Calculated properties

When jamesonite FePb₄S₁₄Sb₆ is calculated with PBE0, the lattice constant a is 4.093 Å, the lattice constant b is 19.463 Å, the lattice constant c is 15.782 Å and the cell angle β is 92.27 degrees.
When AlCo₃MoV₃ (P-6m2) is calculated with PBEsol, the volume is 12 Å³ per atom.
We ran r2SCAN+rVV10 on Br₂F₂HgK₂ (I4/mmm) and found that its energy above hull is 4 meV/atom, its cohesive energy is 2.97 eV/atom, its density is 4.65 g/cm³ and its formation energy with spin-orbit coupling is -1.917 eV/atom.
We ran r2SCAN on BaGa₂Pt₅ (Immm) and found that its resistivity times mean free path along worst axis is 24.9 ×10⁻¹⁶ Ω m².
When AlF₆RbTl₂ (R-3m) is calculated with r2SCAN shifted to the HSE06 gap, the refractive index at long wavelengths is 1.64, the electronic permittivity is 2.68, the refractive index at 589 nm is 1.66, the birefringence at long wavelengths is 0.011, the birefringence at 589 nm is 0.011 and the Abbe number is 37.
We ran r2SCAN on Ga₃La₂Pd₄ (Cmce) and found that its mean Bader basin volume (La) is 21.2 Å³, its mean Bader basin volume (Pd) is 20.7 Å³ and its mean Bader basin volume (Ga) is 15.9 Å³.
When InNb₃Ta (C2/m) is calculated with r2SCAN, the mean Bader charge (Ta) is 0.01 e, the mean Bader charge (Nb) is 0.17 e and the mean Bader charge (In) is -0.53 e.
We ran r2SCAN on As₂In₂Mg (P6₃/mmc) and found that its formation energy is -0.4 eV per atom.
When a (11-20) slab of N₄O₂Ti₉ (P-3c1) is calculated with r2SCAN, the work function is 3.5 eV.
When IrMgNbZn (F-43m) is calculated with r2SCAN, the formation energy is -0.4 eV per atom.
When BaCu₅P₂Zn (P4/mmm) is calculated with r2SCAN, the unscreened plasma energy of free electrons is 4.50 eV, the least unscreened plasma energy over polarisations is 3.49 eV, the lowest plasmon is 12.75 eV, the sunlight absorbed by an opaque piece is 51 %, the daylight through a 10 nm film is 40 % and the width of hyperbolic range is 0.00 eV.
When a (100) slab of eta-carbide-type Ni₂OTi₄ (Ti₂O₂ termination above 2 Ni and, on the other side, 2 Ni termination above Ti) is calculated with r2SCAN, the mean surface energy is 2.43 J/m² and the mean tensile surface stress averaged over directions is 2.4 N/m.
When Ba3Sr3Bi2N2 (P63/mmc) (at 300 K) is calculated with r2SCAN+rVV10, the lattice thermal conductivity is 0.91 W/(m K), the isotopically pure lattice thermal conductivity is 0.91 W/(m K), the lattice thermal conductivity in 100 nm grains is 0.80 W/(m K), the lattice thermal diffusivity is 0.71 mm²/s, the isochoric heat capacity is 1.28 MJ/(m³ K) and the heat capacity weighted anharmonic linewidth percent of frequency is 4.6.
When Mn hopping between interstitial positions in ordered zinc-blende In₀.₅Ga₀.₅As (2+ charge state, unpaired electrons: 5) is calculated with RPA+ on r2SCAN's orbitals, the migration barrier (within the (0 0 1) plane) is 0.76 eV.
We ran r2SCAN on La3YAu4Sn4 (C2/m) and found that its mean distance from the Sn site to its 3 nearest neighbours is 2.726 Å.
We ran vdW-DF-C09 on Mg substituting for La in Ba2LaRuO6 (P-1) (1 in 4) (remark: not the ground state; doubtful: differences from other cells or methods may come from unequal k-meshes, smearings or other settings) and found that its largest spin moment on one atom is 1.714 μB.
When O₈Os₂Rb₃Tl (P-3m1) is calculated with r2SCAN, the nearest neighbours (Os–O) is 1.76 Å, the nearest neighbours (Tl–O) is 2.68 Å and the nearest neighbours (Rb–O) is 2.70 Å.
We ran r2SCAN on Ca₂NPZn (P2₁/m) and found that its mean Bader charge (Ca) is 1.45 e, its mean Bader charge (Zn) is 0.48 e, its mean Bader charge (P) is -1.54 e and its mean Bader charge (N) is -1.84 e.
When LiCrW2O8 (C2/c) is calculated with r2SCAN+U, the mean on site force constant (Li) is 36 N/m, the mean on site force constant (Cr) is 333 N/m, the mean on site force constant (W) is 744 N/m and the mean on site force constant (O) is 271 N/m.
When AgGaSe₄Si (I-4) (at 600 K) is calculated with r2SCAN+rVV10, the cubic forces at classical thermal displacements percent of harmonic is 26, the four phonon percent of heat carrying phonons scattering is 27 and the tunnelling percent of conductivity is 14.
We ran r2SCAN on Mo₂PtRh₅ (Amm2) and found that its plasma frequency is 4.10 eV, its rms Fermi velocity is 3.34 ×10⁵ m/s, its resistivity times mean free path is 10.7 ×10⁻¹⁶ Ω m², its lowest plasma frequency is 3.94 eV, its highest plasma frequency is 4.19 eV and its resistivity times mean free path along best axis is 10.5 ×10⁻¹⁶ Ω m².
When AlCu₂Zr₃ (P4/mmm) is calculated with r2SCAN, the mean Bader basin volume (Zr) is 16.4 Å³, the mean Bader basin volume (Cu) is 18.4 Å³ and the mean Bader basin volume (Al) is 21.4 Å³.
We ran r2SCAN+D4 on C₈O₄S₂ (Pnnm) (on the lattice of C8O4Se2) and found that its calculated smallest direct gap is 1.636 eV.
We ran r2SCAN on Ca₃Cu₃Zn (C2/m) and found that its permittivity at 633 nm (ε1) is -11 and its permittivity at 633 nm (ε2) is 11.
When Hf4W2C3P3 (C2/c) is calculated with r2SCAN, the states at the Fermi level is 0.25 per eV per atom.
We ran HSE06+D3 on CF₃I₃Si (C2/m) (at 4.5 GPa) and found that its longest distance from I to its first shell of neighbours is 2.378 Å and its change in volume is -28.26 %.
We ran HSE06+SOC on p-type transport in AsAu₂P₂ (C2/m) and found that its highest power factor over relaxation time (300 K) is 9.4 ×10¹⁰ W/(m K² s), its highest power factor over relaxation time (600 K) is 25 ×10¹⁰ W/(m K² s) and its highest power factor over relaxation time (900 K) is 41 ×10¹⁰ W/(m K² s).
When AgCu₂Pt₉ (P4/mmm) is calculated with r2SCAN, the electrons per atom (filled shells, Pt 5d) is 9.0, the band centre from the Fermi level (filled shells, Pt 5d) is -3.30 eV, the electrons per atom (filled shells, Cu 3d) is 9.7, the band centre from the Fermi level (filled shells, Cu 3d) is -2.29 eV, the electrons per atom (filled shells, Ag 4d) is 9.8 and the band centre from the Fermi level (filled shells, Ag 4d) is -4.54 eV.
We ran PBEsol on CsSe₄TlY₂ (P-6m2) and found that its elastic constant C13 is 26.58 GPa, its elastic constant C33 is 78.26 GPa, its elastic constant C44 is 24.56 GPa, its Poisson's ratio (Hill average) is 0.263, its longitudinal speed of sound in a polycrystal is 3.518 km/s and its transverse speed of sound in a polycrystal is 1.996 km/s.
We ran r2SCAN on As₁₂CeOs₄ (Im-3) and found that its largest spin moment within a sphere is 0.73 μB.
We ran r2SCAN+SOC on p-type transport in Au₃Rb₃Sb₂ (R-3m) (remark: The undoped crystal's own electrons and holes change the coefficient by 10 μV/K or more up to 10¹⁸ per cm³ at 900 K, and the second set's often at heavier doping and lower temperature too. Those values hang on the gap, and on giving electrons and holes the same relaxation time. r2SCAN usually makes a gap too narrow. HSE06 gives these bands a gap of 1.46 eV) and found that its Seebeck coefficient at 900 K (doping 1e+18 per cm³) is 705 μV/K, its Seebeck coefficient at 900 K (doping 1e+19 per cm³) is 530 μV/K, its Seebeck coefficient at 900 K (doping 1e+20 per cm³) is 332 μV/K and its Seebeck coefficient at 900 K (doping 1e+21 per cm³) is 143 μV/K.
We ran HSE06 on Cl₂H₆MnN₂ (C2/m) and found that its sizes of the largest moments within atomic spheres (Mn) is 4.26 μB.